Calculated properties

| formula | space group | system | method | remark | result |
|---|---|---|---|---|---|
| tetragonal ScCoC2 | P4/nmm | - | r2SCAN | - | plasma frequency 2.8 eV; root-mean-square Fermi velocity 0.52 ×10⁶ m/s; density of states at the Fermi level for both spins 0.11 per eV per atom; λ 0.10; transport e-ph coupling strength (λ_tr) 0.10; phonon energy at 50% of the integrated transport EPC strength λ_tr 42 meV |
| tetragonal Ti3Re2Ga | P4/mmm | - | PBEsol+DMFT at 600 K with a fixed double counting, paramagnetic | - | DMFT spectral gap in the paramagnetic state 0.0 eV; DMFT quasiparticle mass enhancement m*/m_b 1.09; Sommerfeld constant per formula unit calculated within DMFT 11.0 mJ/(mol K²); DMFT instantaneous local magnetic moment 1.594 μB; long-time μ_loc (DMFT) 0.09 μB |
| hexagonal Mg3Pd2Hg3 | P-62m | - | r2SCAN | - | ħω_p 5.70 eV; r.m.s. Fermi speed 9.95 ×10⁵ m/s; λ × ρ_0 16.3 ×10⁻¹⁶ Ω m²; ħω_p,min 5.63 eV; maximum plasma energy ħω_p 5.73 eV; ρλ along the most favorable axis 15.2 ×10⁻¹⁶ Ω m² |
| cubic Li4Ga3Si3O12Br | P-43n | at 300 K | r2SCAN | - | cutoff frequency for 50% of the phonon heat transport 40 cm⁻¹; cutoff frequency for 90% of the phonon heat transport 104 cm⁻¹ |
| monoclinic InGaHfF6 | C2 | - | r2SCAN | - | electron effective mass for density of states calculations 4.1 m₀; effective density of states for electrons at T = 300 K 2.1e+20 cm^-3; energy separation between the two lowest conduction bands 0.02 eV; effective hole mass 2.0 m₀; density-of-states mass m_d* for holes 2.1 m₀; valence-band effective DOS at 300 K 7.9e+19 cm^-3 |
| tetragonal Ca2CuGa3Ge4 | P-4m2 | - | r2SCAN | - | ⟨ε_2^inter⟩ (800–2500 nm) 20 |
| monoclinic BiAsSe3 | P2_1/m | - | r2SCAN + spin-orbit coupling | The undoped crystal's own electrons and holes change the coefficient by 10 μV/K or more up to 10¹⁹ per cm³ at 600 K and up to 10²⁰ at 900 K, and the second set's often at heavier doping and lower temperature too. Those values hang on the gap, and on giving electrons and holes the same relaxation time. r2SCAN usually makes a gap too narrow. HSE06 gives these bands a gap of 0.67 eV | undoped electrical conductivity over relaxation time at 300 K 0.00043 ×10¹⁸ per Ω m s; undoped electrical conductivity over relaxation time at 600 K 0.083 ×10¹⁸ per Ω m s; undoped electrical conductivity over relaxation time at 900 K 0.62 ×10¹⁸ per Ω m s |
| trigonal Li2MoF6 | P312 | - | MS-B86bl | - | magnetic moment 0.22 μB per atom |
| orthorhombic Na4PbBi3 | Pmma | - | r2SCAN+rVV10, with independent particles | - | imaginary refractive index k of the film at 193 nm 1.94; refractive index n of the film at 193 nm 0.88 |
| orthorhombic RhSbS3 | Pnma | - | r2SCAN | - | average vibrational frequency of the rhodium atoms 194 cm⁻¹; average vibrational frequency of the antimony atoms 108 cm⁻¹; average vibrational frequency of the sulfur atoms 271 cm⁻¹ |
| film of Li2O(111) (Fm-3m) on Rb2O(111) (Fm-3m) | - | - | r2SCAN+rVV10 | - | work per unit area to separate the interface into two free surfaces 0.198 J m⁻²; shortest interfacial contact distance 2.76 angstrom; interface dipole 0.373 eV |
| Fe4Co | I4/m | - | r2SCAN | - | normalized volume derivative of the magnetic moment, (V/M)(dM/dV) 0.53; bulk modulus under hydrostatic loading 183 GPa |
| BaY3Ru | P63/mmc | - | r2SCAN | - | Ba 5d projected DOS at the Fermi level (states/eV per Ba atom) 0.91; Y 4d projected DOS at the Fermi level (states/eV per Y atom) 0.73; Ru 4d projected DOS at the Fermi level (states/eV per Ru atom) 0.24 |
| rhombohedral Pd3Se2 | R32 | (10-11) surface, PdSe-terminated, with Pd beneath | r2SCAN | - | direction-averaged surface stress (tensile positive) 0.6 N/m |
| triclinic C26H38N6S2 | P-1 | - | r2SCAN+rVV10 | - | modulus of rigidity 5.4 GPa; modulus of elasticity 14.2 GPa; Poisson's ratio ν 0.31; volumetric mass density 1.33 g/cc; bulk modulus under hydrostatic loading 11.6 GPa; universal elastic anisotropy index 2.4 |
| trigonal CaPdPO6 | P312 | - | LDA | doubtful: the average over energy may be far from the value at the Fermi level itself, and can even change the other way | mean density of states in a window of roughly ±0.2 eV centred on E_F 0.685 states/eV per atom |
| monoclinic MnPaP2N6 | C2/c | - | r2SCAN | - | effective mass of electrons 3.90 m₀ |
| Ag10In6Ga | P-31m | - | r2SCAN | - | ε″ (interband, 3 eV) 7.5; ε″ (interband, 5 eV) 2.4 |
| P-3m1 CaMg2As2(10-11) on Pm-3m BaSnO3(100) | - | - | r2SCAN+rVV10 | - | work per unit area to separate the interface into two free surfaces 1.89 J m⁻²; shortest interfacial contact distance 2.12 angstrom; interface dipole -0.276 eV |
| tetragonal Cu2BeSiSe4 | I-42m | N-on-Se substitution (N(Se)) | HSE06 | - | (0/-1) CTL above the VBM 0.08 eV; (0/-1) CTL below the CBM 1.62 eV |
| SiO2-MgO-Al2O3 glass (37.5 mol% MgO and 4.2 mol% Al2O3, balance SiO2) | - | - | r2SCAN+rVV10 | a learned potential made the glass | average Born effective charge of Al 2.66 e; average Born effective charge of Mg 2.03 e; average Born effective charge of O -1.68 e; average Born effective charge of Si 3.10 e |
| In4SiS4 | Cc | - | HSE06 + spin-orbit coupling | - | intrinsic Seebeck coefficient at 600 K 132 μV K⁻¹; intrinsic Seebeck coefficient at 900 K 80 μV K⁻¹ |
| tetragonal ScHfAu4 | P4/mmm | - | r2SCAN | - | real dielectric function ε_1(633 nm) 13; ε″(633 nm) 18 |
| monoclinic Bi2Ti4O11 | C2/m | Ti vacancy (V(Ti)), site 4i at 0.12 0 0.53 | r2SCAN with HSE06 band edges | By its imaginary polar vibration the perfect crystal would distort at 0 K, and these numbers are for the undistorted form | (+2/+1) CTL above the VBM 0.86 eV; (+2/+1) CTL below the CBM 2.67 eV; (+1/0) CTL above the VBM 0.92 eV; (+1/0) CTL below the CBM 2.61 eV; (0/-4) CTL above the VBM 1.12 eV; (0/-4) CTL below the CBM 2.40 eV |
| orthorhombic Cd2SSe | Pmm2 | neutral Se vacancy (V(Se)) (site 2 of 2), 24-atom cell | PBEsol | - | average outward displacement of the defect's nearest neighbors -0.270 angstrom; greatest distance moved by any host atom 0.731 angstrom |
| cubic CaF2 | - | Y-on-Ca substitution complexed with a La-on-Ca substitution (Y(Ca)–La(Ca)) | r2SCAN | the host may rearrange around La_Ca–Y_Ca(0); the host may rearrange around La_Ca–Y_Ca(-1) | (0/-1) CTL above the VBM 7.35 eV |
| monoclinic TbMoO4Cl | C2/m | p-type carriers | r2SCAN + spin-orbit coupling | - | thermoelectric power at 300 K and a carrier density of 1e+18 cm⁻³ 719 μV K⁻¹; thermoelectric power at 300 K and a carrier density of 1e+19 cm⁻³ 520 μV K⁻¹; thermoelectric power at 300 K and a carrier density of 1e+20 cm⁻³ 320 μV K⁻¹; thermoelectric power at 300 K and a carrier density of 1e+21 cm⁻³ 110 μV K⁻¹ |
| YNi2RuGa4 | R-3m | - | r2SCAN | - | real dielectric function ε_1(633 nm) -1.6; ε″(633 nm) 17 |
| monoclinic WMoS8 | Pc | - | r2SCAN+D4 | - | modulus of rigidity 16 GPa; modulus of elasticity 40 GPa |
| 4H-AlN | P63mc | N on Al's site, site 2a at 0 0 0 | r2SCAN with HSE06 band edges | further charges may be stable | number of unpaired electrons per defect of charge +2 0.00; number of unpaired electrons per defect of charge +1 1; number of unpaired electrons per defect of charge 0 0.00; number of unpaired electrons per defect of charge -1 1 |
| orthorhombic Sc3In5 | Cmmm | Al-on-In substitution (Al(In)) (site 3 of 3), 1 in 20 | r2SCAN | - | substitutional energy 0.21 eV |
| KBrI2 | P63/mmc | - | TASK | doubtful | harmonic mean of the directional hole effective masses 2.034 m₀ |